DFT results

We ran r2SCAN on Ca6Ni2Cu in Immm and found that its number of electrons outside the atoms per formula unit is 0.85.
When AuBaCaSi3 in Fmmm is calculated with r2SCAN, the N(E_F) with SOC is 0.19 per eV per atom.